First-principles data

Ni₂₃Ge₆Se₄ (C222)
functional: r2SCAN+rVV10
cell volume V (Z = 2): 815.1 Å³

AgLiPtSb (F4̄3m)
functional: AM05
volume of the unit cell (16 atoms): 266.3 Å³

NbTa₂HfC₄ (C2/m)
functional: PET-OMat-S (machine-learned potential)
cell volume V (Z = 2): 185.1 Å³
volume per atom: 11.57 Å³

VAl₃C₂P₂ (P3̄m1)
functional: r2SCAN meta-GGA
conventional cell volume: 190.7 Å³
number of formula units Z: 2
volume per atom: 11.92 Å³

Pt2As3 (R-3c)
functional: r2SCAN meta-GGA
cell volume (hexagonal axes, 30 atoms): 572.4 Å³
volume per atom: 19.08 Å³

Cd₂Cl₃Br (P6̄m2)
functional: r2SCAN meta-GGA
volume of the conventional unit cell: 184.4 Å³
number of formula units Z: 1
volume per atom: 30.73 Å³

europium(III) tungstate (C2/c)
functional: DFT (PBEsol)
unit cell volume: 944.5 Å³
number of formula units Z: 4

VHf₂S₄Se₂ (C2/m)
functional: rVV10
conventional cell volume (18 atoms): 398.4 Å³